Calculated properties

DyAgTe2 (P-421m) | a search for surface states (r2SCAN+rVV10) (remark: 4f levels left out) | surface band gap (semilocal DFT): 1.05 eV